Calculated properties

Q: What does r²SCAN give for MgMn$_{6}$Ge$_{6}$ [Immm, #71]?
A: The NN Mn–Ge separation is 2.52 angstrom, the shortest Ge–Ge distance is 2.61 angstrom and the NN Mg–Ge separation is 2.74 angstrom.

Task: estimate the r²SCAN result for Ru$_{2}$Rh$_{5}$Pt$_{2}$ [P-1, #2].
Answer: V$_{zz}$ at the Ru nucleus 1.53 ×10²¹ V/m², EFG asymmetry (Ru) 0.63, magnitude of e²qQ/h at the Ru site 17.0 MHz and max. NQR freq. (Ru) 4.78 MHz

Task: estimate the r2SCAN+rVV10 with HSE06 band edges result for monoclinic V$_{2}$O$_{5}$(001)/hexagonal CdS(10-10).
Answer: valence band discontinuity ΔE$_{v}$ (positive if higher in V$_{2}$O$_{5}$) -2.12 eV and conduction band discontinuity ΔE$_{c}$ (positive if higher in V$_{2}$O$_{5}$) -1.47 eV

Task: estimate the r²SCAN result for RhZr$_{7}$O$_{16}$ [P1, #1].
Answer: formation enthalpy -3.32 eV atom⁻¹

Q: What does r2SCAN + spin-orbit coupling give for electrons in SrSn(PO4)2 [C2/c]?
A: The S (600 K, doping 1e+18 cm⁻³) is -533 μV/K, the S (600 K, doping 1e+19 cm⁻³) is -337 μV/K, the S (600 K, doping 1e+20 cm⁻³) is -156 μV/K and the S (600 K, doping 1e+21 cm⁻³) is -46 μV/K.

Task: estimate the r²SCAN result for Sr$_{2}$LaNbN$_{4}$ [Pmn2$_{1}$, #31].
Answer: frequency of the highest polar LO mode 772 1/cm

Q: What does GGA-PBEsol give for PtPdAgIn [Pmmm, #47]?
A: The lowest optical-branch frequency at the BZ center (negative for an imaginary mode) is 96.01 1/cm.

Task: estimate the r²SCAN result for KNa$_{2}$NiO$_{2}$ [I4/mmm, #139].
Answer: formation enthalpy -1.22 eV atom⁻¹

Task: estimate the r²SCAN result for Dy$_{4}$CoCd [F-43m, #216].
Answer: shear modulus G 26.9 GPa, Young's modulus 70.4 GPa, Poisson's ratio ν 0.31, density ρ 9.21 g/cc, modulus of hydrostatic compression 61.2 GPa and elastic anisotropy index Aᵁ 0.03

Q: What does HSE06 + spin-orbit coupling give for electrons in the conduction band of RuC$_{4}$O$_{4}$ [Ibam, #72]?
A: The S (600 K, doping 1e+18 cm⁻³) is -784 μV/K, the S (600 K, doping 1e+19 cm⁻³) is -586 μV/K, the S (600 K, doping 1e+20 cm⁻³) is -388 μV/K and the S (600 K, doping 1e+21 cm⁻³) is -195 μV/K.

Q: What does r2SCAN and HSE06 give for Ca2InRuO6 [C2/m]?
A: The ε(0) is 26.2.

Task: estimate the strained cells' levels (r2SCAN, without spin-orbit coupling) result for LaCo$_{4}$Sn$_{3}$Sb$_{9}$ [R3, #146] (temperature: 600, bands: hse06, carriers: electrons, doping: 19).
Answer: deformation potential constant E$_{1}$ for electrons 1.6 eV

Task: estimate the r²SCAN result for Bi2GeO5 [Cm].
Answer: powder SHG coefficient 4.37 pm/V, largest nonlinear optical coefficient d with fundamental and second harmonic polarised in the same direction 7.99 pm/V and Miller δ 0.100 pm/V

Task: estimate the PBEsol+DMFT at 600 K result for Ni$_{2}$Pd$_{3}$Cu [P4mm, #99] (double counting: following, bands: pbesol, kelvin: 600).
Answer: DMFT magnetic-ion character of the band-edge states (lesser of the two edge values, 0 if there is no gap or a broad band defines it) 0.00 %

Task: estimate the r²SCAN result for Y$_{5}$Ge$_{3}$(10-11) surface [P6$_{3}$/mcm, #193] (2 Y termination above Ge).
Answer: WF 2.90 eV

Q: What does r²SCAN give for Bi$_{3}$GaO$_{6}$ [Cmc2$_{1}$, #36]?
A: The energy above the convex hull is 58 meV/atom, the E$_{coh}$ per atom is 4.11 eV atom⁻¹, the density ρ is 8.56 g/cc and the spin-orbit-corrected formation energy per atom is -1.292 eV atom⁻¹.

Task: estimate the r2SCAN+rVV10 with HSE06 band edges result for a P interstitial in SrCa$_{2}$P$_{2}$ [P-3m1, #164] (remark: further charges may be stable).
Answer: double acceptor level (−1/−2) above E$_{v}$ 1.90 eV, double acceptor level (−1/−2) below E$_{c}$ 0.42 eV, triple acceptor level (−2/−3) above E$_{v}$ 2.01 eV and triple acceptor level (−2/−3) below E$_{c}$ 0.31 eV

Q: What does r²SCAN give for Al2BiBO6 [C2/c]?
A: The B 2p PDOS per atom integrated over occupied states is 1.0, the VBM-referenced center of mass of the occupied B 2p partial DOS is -5.47 eV, the O 2p PDOS per atom integrated over occupied states is 5.1 and the VBM-referenced center of mass of the occupied O 2p partial DOS is -2.77 eV.

Q: What does GGA-PBEsol give for Sr$_{2}$CaSnTe$_{2}$Se$_{2}$ [P2/m, #10] ([001], [010] shear strain component = +3.6%)?
A: The strain energy is 3.241 meV/atom and the τ$_{shear}$ is 0.929 GPa.

Q: What does r²SCAN give for Rh2PtSn4 [C2/m]?
A: The color coordinate L* is 78, the CIE a* is 0.00, the CIE b* is 6 and the metric chroma C*$_{ab}$ is 6.

Task: estimate the MACE-MPA-0 (machine-learned potential) result for PtAuAg2 [P4mm].
Answer: elastic modulus C$_{44}$ 49.06 GPa, ν$_{H}$ 0.361, longitudinal sound velocity v$_{l}$ (polycrystalline) 3.395 km s⁻¹, S-wave velocity of the polycrystalline material 1.585 km s⁻¹ and θ$_{D}$^el 205.6 K

Task: estimate the r²SCAN result for FrK$_{2}$Yb(PO$_{4}$)$_{2}$ [P-3m1, #164].
Answer: NN P–O separation 1.51 angstrom, NN Yb–O separation 2.21 angstrom, NN K–O separation 2.72 angstrom and NN Fr–O separation 3.28 angstrom

Task: estimate the r²SCAN result for RuSiO$_{4}$ [P2$_{1}$, #4].
Answer: V/N 11.3 Å³/atom

Task: estimate the r²SCAN result for NpBC [Cmcm, #63].
Answer: V/N 12.6 Å³/atom